Simulation summary

Within PBEsol, YPd2In (Fm-3m) is found to have a frequency of the lowest Γ-point optical mode (negative values denote imaginary frequencies) of 81.01 cm^-1, an isotropically averaged linear thermal expansion coefficient (TEC) at 300 K of 15.31 ppm/°C, a heat-capacity-weighted average of the mode Grüneisen parameters at 300 K of 2.502, a Cp at 300 K of 102.00 J/(mol K) and an entropy at 298.15 K of 174.96 J/(mol K). Na4MoRh6Sb6 (Im-3m) was studied in a learned potential, quasi-harmonic to first order, at constant pressure, on a structure that the potential relaxed and DFT didn't, where its Cp at 300 K (MLIP) equals 408 J/(mol K). delafossite copper(I) aluminate (CuAlO2) (R-3m) was studied in PBE, where its frequency of the lowest Γ-point optical mode (negative values denote imaginary frequencies) equals 148.1 cm^-1, its isotropically averaged linear thermal expansion coefficient (TEC) at 300 K equals 7.258 ppm/°C, its CTE perpendicular to c at 300 K equals 9.590 ppm/°C, its linear expansion coefficient α∥c at 300 K equals 2.594 ppm/°C, its heat-capacity-weighted average of the mode Grüneisen parameters at 300 K equals 1.202 and its Cp at 300 K equals 72.84 J/(mol K). When it is measured, the linear thermal expansion coefficient is 4.1 10⁻⁶/K (delafossite, along c, 298 to 1273 K) and the linear thermal expansion coefficient is 4.1 10⁻⁶/K (delafossite, along c). Within PBEsol, quasi-harmonic to first order, at constant pressure, with the electrons' part, if any, Sm2TlGe2 (P4/mbm) is found to have a PBEsol specific heat at constant pressure at 300 K of 125.5 J/(mol K). RbCdScTe3 (Cmcm) (temperature: 300) was studied in PET-OMAD, anharmonic (SCPH), at 300 K, on a structure that the potential relaxed and DFT didn't, where its MLIP-based SCPH volume V at T = 300 K equals 33.48 Å³/atom and its MLP-based SCPH phonon entropy Sph at 300 K equals 283.2 J/(mol K). NiCoSe4 (P2_1/c) (double counting: fixed, kelvin: 600) was studied in PBEsol+DMFT at 600 K with a fixed double counting, where its magnetic-ion contribution to the states at the poorer edge of the DMFT gap (0 if there is no gap or a wide band sets it) equals 0.0 % and its electronic heat capacity coefficient by DMFT equals 22.2 mJ/(mol K²). Within PET-OMAD-S (machine-learned potential), AuCu3-type YIn3 (Pm-3m) is found to have a frequency of the lowest Γ-point optical mode (negative values denote imaginary frequencies) of 93.95 cm^-1, an isotropically averaged linear thermal expansion coefficient (TEC) at 300 K of 20.77 ppm/°C, a heat-capacity-weighted average of the mode Grüneisen parameters at 300 K of 2.187, a Cp at 300 K of 101.56 J/(mol K) and an entropy at 298.15 K of 177.76 J/(mol K). Experimentally, it has a linear thermal expansion coefficient of 18.2 10⁻⁶/K (293 K, X-ray diffraction). Within PBEsol, harmonic, at constant volume, CsCuMoSe4 (I-4) (element: Cs) is found to have a PBEsol harmonic phonon heat capacity CV at 298 K of 165.2 J/(mol K). ordered Ba0.5Sr0.5F2 (P4/mmm) was studied in PBEsol, where its isotropically averaged linear thermal expansion coefficient (TEC) at 300 K equals 18.35 ppm/°C, its heat-capacity-weighted average of the mode Grüneisen parameters at 300 K equals 1.711, its Cp at 300 K equals 70.89 J/(mol K) and its entropy at 298.15 K equals 89.28 J/(mol K). Within PBEsol, quasi-harmonic to first order, at constant pressure, with the electrons' part, if any, NaBa2IO6 (Fm-3m) is found to have a PBEsol specific heat at constant pressure at 300 K of 210 J/(mol K). PaPd2Ge2 (I4/mmm) (element: Ge) was studied in PBEsol, harmonic, at constant volume, where its PBEsol harmonic phonon heat capacity CV at 298 K equals 119.0 J/(mol K). NiZrSe2 (P3m1) was studied in PBEsol, harmonic, at constant volume, where its PBEsol harmonic phonon heat capacity CV at 298 K equals 93.2 J/(mol K). cryolite-type sodium hexafluoroscandate (Na3ScF6) was studied in PET-MAD corrected by r2SCAN, by thermodynamic integration, where its melting point equals 1150 K, its ΔH_fus (DFT-corrected potential) equals 67 kJ/mol and its ΔV/V on melting (DFT-corrected MLIP) equals 10.7 %. As measured, Na3ScF6 (P21/c) has a melting point of 1158 K (congruent). Within PBEsol, hexagonal hafnium diboride (HfB2) is found to have an entropy at 298.15 K of 41.67 J/(mol K). In the lab, it shows a standard entropy of 10.2 cal/(mol K) (298 K). TbB2 (P6/mmm) was studied in PBEsol, harmonic, where its vibrational entropy at 298 K (PBEsol) equals 54.0 J/(mol K), its lowest cell-doubling zone-boundary phonon frequency from PBEsol (imaginary frequencies given as negative) equals 109 cm^-1, its highest zone-centre vibrational frequency in PBEsol neglecting LO–TO splitting equals 597 cm^-1, its average phonon frequency (PBEsol) equals 384 cm^-1, its ZPE (PBEsol) equals 71.4 meV per atom and its top-to-bottom frequency ratio of the lowest-lying gap in the PBEsol phonon spectrum (1 when there is no gap) equals 1.85. Li2NiMnO4 (I-4m2) was studied in r2SCAN+U, harmonic, where its ratio of upper to lower edge of the lowest phonon band gap (r2SCAN+U, 1 if no gap) equals 1, its zero-point vibrational energy (ZPVE) calculated with r2SCAN+U equals 67.9 meV per atom and its r2SCAN+U vibrational entropy S_vib at 298 K equals 129.6 J/(mol K). Within PET-OMat, harmonic (on a structure that the potential relaxed and DFT didn't), NaNi2BeAs (I4/mmm) is found to have an upper edge divided by lower edge of the lowest-frequency gap in the phonon spectrum computed with a machine-learning force field (1 without a gap) of 1.48, a ZPE (MLIP) of 42.4 meV per atom, a vibrational entropy at 298 K from a machine-learning potential of 137.5 J/(mol K) and a constant-volume heat capacity CV at 298 K (MLIP, harmonic approximation) of 111.0 J/(mol K). zinc phosphorus triselenide (Zn2P2Se6) (R-3) was studied in a learned potential, harmonic, on a structure that the potential relaxed and DFT didn't, where its upper edge divided by lower edge of the lowest-frequency gap in the phonon spectrum computed with a machine-learning force field (1 without a gap) equals 1.06, its ZPE (MLIP) equals 34.4 meV per atom and its vibrational entropy at 298 K from a machine-learning potential equals 352 J/(mol K). Within PET-MAD, harmonic, at constant volume, on a structure that the potential relaxed and DFT didn't, Nb4SnB2 (I4/mcm) (element: Sn) is found to have a constant-volume heat capacity CV at 298 K (MLIP, harmonic approximation) of 142.8 J/(mol K). Within PET-OMAD-S (machine-learned potential), BInN2 (I-42d) is found to have a frequency of the lowest Γ-point optical mode (negative values denote imaginary frequencies) of 155.7 cm^-1, an isotropically averaged linear thermal expansion coefficient (TEC) at 300 K of 3.729 ppm/°C, a heat-capacity-weighted average of the mode Grüneisen parameters at 300 K of 0.924, a Cp at 300 K of 60.28 J/(mol K) and an entropy at 298.15 K of 53.24 J/(mol K). Cr2UO6 (P-31m) was studied in PBEsol, harmonic, where its top-to-bottom frequency ratio of the lowest-lying gap in the PBEsol phonon spectrum (1 when there is no gap) equals 1, its ZPE (PBEsol) equals 66.2 meV per atom, its vibrational entropy at 298 K (PBEsol) equals 160.2 J/(mol K) and its PBEsol harmonic phonon heat capacity CV at 298 K equals 172.8 J/(mol K). ordered Sc0.25Al0.75N (Cm) was studied in PET-OMAD-S (machine-learned potential), where its isotropically averaged linear thermal expansion coefficient (TEC) at 300 K equals 3.338 ppm/°C, its heat-capacity-weighted average of the mode Grüneisen parameters at 300 K equals 0.723, its Cp at 300 K equals 32.94 J/(mol K) and its entropy at 298.15 K equals 24.86 J/(mol K). Within PBEsol, zinc-blende mercuric telluride (HgTe) is found to have a heat-capacity-weighted average of the mode Grüneisen parameters at 300 K of 0.610, a Cp at 300 K of 49.16 J/(mol K) and an entropy at 298.15 K of 106.22 J/(mol K). Experiment gives HgTe (F-43m) a Grüneisen parameter of -1.2 (limit T to 0 K, from thermal data), a heat capacity of 53.8 J/(mol K) (300 K) and a standard entropy of 27 cal/(mol K) (298 K). Within PBEsol with the coupling to phonons, B1 yttrium monosulphide is found to have a Sommerfeld coefficient of 3.35 mJ/(mol K²). In experiments on it, the Sommerfeld coefficient is 3 mJ/(mol K²) (single crystal, uncertainty 0.001, thermal relaxation calorimetry). Within PET-OMAD-S (machine-learned potential), YMg (R-3m) is found to have an isotropically averaged linear thermal expansion coefficient (TEC) at 300 K of 15.69 ppm/°C, a heat-capacity-weighted average of the mode Grüneisen parameters at 300 K of 1.288, a Cp at 300 K of 48.46 J/(mol K) and an entropy at 298.15 K of 74.14 J/(mol K). Within PET-MAD, harmonic (on a structure that the potential relaxed and DFT didn't), CsBaBiF6 (P2_1/m) is found to have an upper edge divided by lower edge of the lowest-frequency gap in the phonon spectrum computed with a machine-learning force field (1 without a gap) of 1.08, a ZPE (MLIP) of 32.7 meV per atom, a vibrational entropy at 298 K from a machine-learning potential of 317.7 J/(mol K) and a constant-volume heat capacity CV at 298 K (MLIP, harmonic approximation) of 207.9 J/(mol K). Within PET-OMat, harmonic (on a structure that the potential relaxed and DFT didn't), CeCdF6 (P2_1/m) is found to have an upper edge divided by lower edge of the lowest-frequency gap in the phonon spectrum computed with a machine-learning force field (1 without a gap) of 1, a ZPE (MLIP) of 40.0 meV per atom, a vibrational entropy at 298 K from a machine-learning potential of 236.0 J/(mol K) and a constant-volume heat capacity CV at 298 K (MLIP, harmonic approximation) of 179.2 J/(mol K). SrAs2O6 (P-31m) was studied in PBEsol, quasi-harmonic to first order, at constant pressure, where its PBEsol specific heat at constant pressure at 300 K equals 162.0 J/(mol K). Within PET-MAD, anharmonic (SCPH), at 300 K, on a structure that the potential relaxed and DFT didn't, cubic calcium zirconium hexafluoride (CaZrF6) (temperature: 300) is found to have a MLIP-based SCPH volume V at T = 300 K of 19.31 Å³/atom and a MLP-based SCPH phonon entropy Sph at 300 K of 227.2 J/(mol K). Within r2SCAN+U, harmonic, at constant volume, Sr2MnFeO6 (Fm-3m) is found to have a r2SCAN+U harmonic constant-volume heat capacity at 298 K of 209 J/(mol K). Within a learned potential, quasi-harmonic to first order, at constant pressure, on a structure that the potential relaxed and DFT didn't, YZr3P4 (Pm-3m) is found to have a Cp at 300 K (MLIP) of 180.0 J/(mol K). B2 thorium monotelluride (ThTe) was studied in r2SCAN, harmonic, where its edge wavenumber ratio ν_high/ν_low for the first gap in the r2SCAN lattice vibration spectrum (1 in the absence of a gap) equals 1, its r2SCAN zero-point vibrational energy equals 18.3 meV per atom and its phonon entropy at 298 K calculated with r2SCAN equals 88.8 J/(mol K).